First-principles data

Calculations on Sr₄BiAs₂ (space group I-42d) with r2SCAN+rVV10 yield a nearest neighbours (Sr–As) of 3.12 Å and a nearest neighbours (Sr–Bi) of 3.30 Å. With r²SCAN, we obtain for Ta3Nb2Au (space group P4/mmm) a nearest neighbours (Ta–Nb) of 2.81 Å and a nearest neighbours (Ta–Au) of 2.88 Å. Calculations on Na2Zn2O3 (space group P43212) with r²SCAN yield a nearest neighbours (Zn–O) of 1.91 Å and a nearest neighbours (Na–O) of 2.30 Å. With r2SCAN+U, we obtain for CrNbF₆ (space group I4/mmm) a nearest neighbours (Nb–F) of 1.91 Å and a nearest neighbours (Cr–F) of 1.98 Å. With r²SCAN, we obtain for Ba₄Bi₃InO₁₂ (space group Im-3m) a nearest neighbours (Bi–O) of 2.14 Å, a nearest neighbours (In–O) of 2.16 Å and a nearest neighbours (Ba–O) of 3.04 Å. Calculations on Cu₂TiSe₃ (space group C2/m) with r²SCAN yield a nearest neighbours (Cu–Se) of 2.38 Å and a nearest neighbours (Ti–Se) of 2.44 Å. Calculations on Cs2Rb2IrO4 (space group C2/m) with r²SCAN yield a nearest neighbours (Ir–O) of 1.92 Å, a nearest neighbours (Rb–O) of 2.77 Å and a nearest neighbours (Cs–O) of 3.01 Å. With r2SCAN+rVV10, we obtain for BaTiAs2 (space group Cmcm) a nearest neighbours (Ti–As) of 2.38 Å and a nearest neighbours (Ba–As) of 3.40 Å. With r²SCAN, we obtain for Ca₄PbS₅ (space group C2/m) a nearest neighbours (Ca–S) of 2.83 Å and a nearest neighbours (Pb–S) of 2.95 Å. Calculations on CaLa₆Se₈ (space group Fm-3m) with r2SCAN+rVV10 yield a nearest neighbours (Ca–Se) of 2.97 Å and a nearest neighbours (La–Se) of 3.03 Å. With r2SCAN+rVV10, we obtain for C₁₉H₁₁Cl₂CuN₃OS₂ (space group P-1) a nearest neighbours (Cu–Cl) of 2.23 Å. With r2SCAN+rVV10, we obtain for Na3CuBr4 (space group I-42m) a nearest neighbours (Cu–Br) of 2.46 Å and a nearest neighbours (Na–Br) of 2.79 Å. With r²SCAN, we obtain for LiCeMg₂Ge₂ (space group P-3m1) a nearest neighbours (Mg–Ge) of 2.70 Å, a nearest neighbours (Li–Mg) of 2.82 Å and a nearest neighbours (Ce–Ge) of 3.16 Å. Calculations on Y₅AgS₄ (space group C2/m) with r²SCAN yield a nearest neighbours (Y–S) of 2.74 Å and a nearest neighbours (Ag–Y) of 2.85 Å. With r²SCAN, we obtain for PuCu₂ (space group Imma) a nearest neighbours (Cu–Cu) of 2.51 Å and a nearest neighbours (Pu–Cu) of 2.93 Å. With r2SCAN+rVV10, we obtain for C4H2CuN2O2 (space group C2/c) a nearest neighbours (C–H) of 1.08 Å, a nearest neighbours (C–O) of 1.23 Å, a nearest neighbours (N–N) of 1.33 Å, a nearest neighbours (C–N) of 1.35 Å and a nearest neighbours (Cu–N) of 1.92 Å. Calculations on Li₂Ca₃BiO₆ (space group C2/m) with r²SCAN yield a nearest neighbours (Bi–O) of 2.27 Å, a nearest neighbours (Li–O) of 2.32 Å and a nearest neighbours (Ca–O) of 2.33 Å. Calculations on Rb₄MgU₃O₁₂ (space group Im-3m) with r²SCAN yield a nearest neighbours (U–O) of 1.98 Å, a nearest neighbours (Mg–O) of 2.30 Å and a nearest neighbours (Rb–O) of 3.03 Å. With r2SCAN+U, we obtain for CsGaUBr6 (space group P-31c) a nearest neighbours (U–Br) of 2.80 Å, a nearest neighbours (Ga–Br) of 3.09 Å and a nearest neighbours (Cs–Br) of 3.65 Å. Calculations on Y₄AlGe₃ (space group Pmm2) with r²SCAN yield a nearest neighbours (Al–Ge) of 2.60 Å, a nearest neighbours (Ge–Ge) of 2.68 Å and a nearest neighbours (Y–Ge) of 2.96 Å. With r²SCAN, we obtain for La₂EuSi₂ (space group P4/mbm) a nearest neighbours (Si–Si) of 2.41 Å, a nearest neighbours (Eu–Si) of 3.21 Å and a nearest neighbours (La–Si) of 3.24 Å. Calculations on CaCdP2O7 (space group P-1) with r²SCAN yield a nearest neighbours (P–O) of 1.50 Å, a nearest neighbours (Cd–O) of 2.27 Å and a nearest neighbours (Ca–O) of 2.35 Å. With r²SCAN, we obtain for Ti₂AuZn (space group Pmmm) a nearest neighbours (Ti–Ti) of 2.76 Å, a nearest neighbours (Ti–Zn) of 2.80 Å and a nearest neighbours (Ti–Au) of 2.84 Å. Calculations on LiTl₃Mn₂Cl₈ (space group P-3m1) with r2SCAN+U+rVV10 yield a nearest neighbours (Mn–Cl) of 2.30 Å, a nearest neighbours (Li–Cl) of 2.53 Å and a nearest neighbours (Tl–Cl) of 2.97 Å. With r²SCAN, we obtain for Sc4Co2Ga5 (space group P2/m) a nearest neighbours (Co–Co) of 2.37 Å, a nearest neighbours (Co–Ga) of 2.58 Å, a nearest neighbours (Sc–Co) of 2.62 Å and a nearest neighbours (Ga–Ga) of 2.64 Å. With r²SCAN, we obtain for Nb2Co2Ir (space group P4/mbm) a nearest neighbours (Co–Co) of 2.28 Å, a nearest neighbours (Nb–Co) of 2.44 Å and a nearest neighbours (Co–Ir) of 2.70 Å. With r²SCAN, we obtain for Na₂CuF₄ (space group P2₁/c) a nearest neighbours (Cu–F) of 1.88 Å and a nearest neighbours (Na–F) of 2.23 Å. Calculations on NbZn2 (space group P63/mmc) with r²SCAN yield a nearest neighbours (Zn–Zn) of 2.43 Å and a nearest neighbours (Nb–Zn) of 2.91 Å. With r²SCAN, we obtain for Zr₃SnCN (space group P-3m1) a nearest neighbours (Zr–C) of 2.26 Å, a nearest neighbours (Zr–N) of 2.30 Å and a nearest neighbours (Zr–Sn) of 3.07 Å. With r²SCAN, we obtain for YNiIr₂Al₄ (space group R-3m) a nearest neighbours (Ni–Al) of 2.42 Å, a nearest neighbours (Ir–Al) of 2.51 Å and a nearest neighbours (Y–Al) of 3.04 Å. Calculations on PtC2N2H8Cl2 (space group P-1) with r2SCAN+rVV10 yield a nearest neighbours (N–H) of 1.02 Å, a nearest neighbours (H–C) of 1.09 Å, a nearest neighbours (N–Pt) of 2.04 Å and a nearest neighbours (Pt–Cl) of 2.33 Å. Calculations on AuGaSn₃ (space group C2/c) with r²SCAN yield a nearest neighbours (Au–Sn) of 2.77 Å and a nearest neighbours (Au–Ga) of 2.78 Å.